Simulation summary

Y2Zn6Sn3 in P-62m was studied in r2SCAN, where its perceptual lightness L* equals 84, its redness (a*) equals -1, its b* equals -1 and its C* (CIELAB color) equals 1.